Calculated properties

Experimentally, Ba2YbCu3O7 (Pmmm) has a bulk modulus of 155 GPa (powder, oxygen-deficient O7-δ, high-pressure X-ray diffraction). When Ba2YbCu3O7 (space group Pmmm) is calculated with r²SCAN, the log moment slope with log volume is 0.18 and the hydrostatic bulk modulus is 119 GPa.
When the W-Ti-Al compound WTi₂Al₃ (space group No. 38) is calculated with r²SCAN, the lattice constant a is 4.017 Å, the lattice constant b is 3.767 Å, the lattice constant c is 12.40 Å, the density is 6.381 g/cm³, the mean distance to the nearest neighbour is 2.752 Å and the mean distance from W to its 12 nearest neighbours is 2.797 Å.
We ran r²SCAN on CaLa4Y3S8 (space group R-3m) and found that its electrons per atom (filled shells, La 5d) is 2.2, its electrons per atom (filled shells, La 4f) is 0.2, its band centre from the Fermi level (filled shells, La 4f) is -2.54 eV, its electrons per atom (filled shells, Y 4d) is 2.0, its electrons per atom (filled shells, S 3p) is 4.7 and its band centre from the Fermi level (filled shells, S 3p) is -4.94 eV.
When CsCd2Cl5 (space group Cmcm) is calculated with r2SCAN+rVV10, the field gradient Vzz (Cs) is -5.18 ×10²¹ V/m², the field gradient's asymmetry (Cs) is 0.29, the quadrupole coupling size (Cs) is 0.430 MHz, the highest NQR line (Cs) is 0.091 MHz, the field gradient Vzz (Cd) is 9.54 ×10²¹ V/m² and the field gradient's asymmetry (Cd) is 0.46.
When a neutral Te vacancy in In4GeSb2Te (space group I-42m) (Te-rich) is calculated with r2SCAN+rVV10, the formation energy is 3.0 eV.
When molybdenum zinc gallium carbide (Mo₄ZnGaC₂) (space group No. 187) is calculated with r²SCAN, the electrons per atom (filled shells, Ga 4p) is 2.1, the band centre from the Fermi level (filled shells, Ga 4p) is -3.72 eV, the electrons per atom (filled shells, C 2p) is 3.1 and the band centre from the Fermi level (filled shells, C 2p) is -5.74 eV.
We ran r²SCAN on RbHSeO4 (space group P1) and found that its electronic permittivity is 2.37, its ionic permittivity is 3.54, its refractive index is 1.54, its birefringence is 0.059, its reflectance below the gap is 0.045 and its electronic polarisability is 8.42 Å³ per formula unit.
When YSc2AlN4 (space group Cm) is calculated with GGA-PBEsol (remark: without LO-TO splitting), the highest zone-center phonon frequency is 643 cm⁻¹.